Simulation summary

According to r2SCAN meta-GGA, Ca₂PdAlO₆ (P2₁/c, #14) has an energy above the hull (EAH) of 75 meV per atom, a cohesive energy of the solid of 5.15 eV per atom, a DOS at EF of 0.54 per eV per atom, a bare linear specific-heat coefficient γb of 12.7 mJ/(mol K²) and a calculated density of 4.79 g cm⁻³. According to r2SCAN meta-GGA, NbSnSb (Fmmm, #69) has an energy above the hull (EAH) of 36 meV per atom, a cohesive energy of the solid of 4.28 eV per atom, a DOS at EF of 0.31 per eV per atom, a bare linear specific-heat coefficient γb of 2.19 mJ/(mol K²), a calculated density of 8.34 g cm⁻³ and a formation enthalpy with spin-orbit coupling of -0.198 eV per atom. At the r2SCAN meta-GGA level, ScMoAl (Amm2) shows an energy above the hull (EAH) of 45 meV per atom, a cohesive energy of the solid of 4.72 eV per atom, a DOS at EF of 0.70 per eV per atom, a bare linear specific-heat coefficient γb of 4.95 mJ/(mol K²) and a calculated density of 5.17 g cm⁻³. According to r2SCAN meta-GGA, Ti₃P (P4₂/n, #86) has an energy above the hull (EAH) of 0.0 meV per atom, a cohesive energy of the solid of 5.29 eV per atom, a DOS at EF of 0.61 per eV per atom, a bare linear specific-heat coefficient γb of 5.76 mJ/(mol K²) and a calculated density of 4.72 g cm⁻³. Experiment gives it a density of 4.64 g/cm³ (X-ray). At the r2SCAN meta-GGA level, MgPd₂Cu (Fm3̄m, #225) shows an energy above the hull (EAH) of 0.0 meV per atom, a cohesive energy of the solid of 3.93 eV per atom, a DOS at EF of 0.17 per eV per atom, a bare linear specific-heat coefficient γb of 1.60 mJ/(mol K²) and a calculated density of 8.78 g cm⁻³. At the r2SCAN meta-GGA level, Hf₂Ru₅InB₂ (P4/mbm, #127) shows an energy above the hull (EAH) of 0.0 meV per atom, a cohesive energy of the solid of 6.50 eV per atom, a DOS at EF of 0.63 per eV per atom, a bare linear specific-heat coefficient γb of 14.9 mJ/(mol K²), a calculated density of 12 g cm⁻³ and a formation enthalpy with spin-orbit coupling of -0.599 eV per atom. According to r2SCAN meta-GGA, DyCoSi2 (Cmcm) has an energy above the hull (EAH) of 0.0 meV per atom, a DOS at EF of 0.44 per eV per atom, a bare linear specific-heat coefficient γb of 4.12 mJ/(mol K²) and a calculated density of 7.21 g cm⁻³. At the r2SCAN meta-GGA level, Mg₂HfNi₉ (R3̄m, #166) shows an energy above the hull (EAH) of 31 meV per atom, a cohesive energy of the solid of 4.52 eV per atom, a DOS at EF of 0.74 per eV per atom, a bare linear specific-heat coefficient γb of 20.9 mJ/(mol K²), a calculated density of 8.34 g cm⁻³ and a formation enthalpy with spin-orbit coupling of -0.218 eV per atom. At the r2SCAN meta-GGA level, BaNiSe₂ (P4/nmm, #129) shows an energy above the hull (EAH) of 35 meV per atom, a cohesive energy of the solid of 4.27 eV per atom, a DOS at EF of 0.26 per eV per atom, a bare linear specific-heat coefficient γb of 2.40 mJ/(mol K²) and a calculated density of 5.84 g cm⁻³. At the r2SCAN meta-GGA level, YScRuIr (F4̄3m, #216) shows an energy above the hull (EAH) of 58 meV per atom, a cohesive energy of the solid of 6.11 eV per atom, a DOS at EF of 0.44 per eV per atom, a bare linear specific-heat coefficient γb of 4.12 mJ/(mol K²), a calculated density of 9.85 g cm⁻³ and a formation enthalpy with spin-orbit coupling of -0.703 eV per atom. According to r2SCAN meta-GGA, NiRhAs (Pnma, #62) has an energy above the hull (EAH) of 32 meV per atom, a cohesive energy of the solid of 4.72 eV per atom, a DOS at EF of 0.26 per eV per atom, a bare linear specific-heat coefficient γb of 1.86 mJ/(mol K²) and a calculated density of 10.03 g cm⁻³. As measured, NiRhAs (zaccariniite, Cu2Sb type, P4/nmm) has a density of 10.19 g/cm³ (calculated from X-ray cell). According to r2SCAN meta-GGA, Ce₂ReC₂ (Pnma, #62) has an energy above the hull (EAH) of 0.0 meV per atom, a cohesive energy of the solid of 6.53 eV per atom, a DOS at EF of 0.93 per eV per atom, a bare linear specific-heat coefficient γb of 10.95 mJ/(mol K²), a calculated density of 9.37 g cm⁻³ and a formation enthalpy with spin-orbit coupling of -0.387 eV per atom.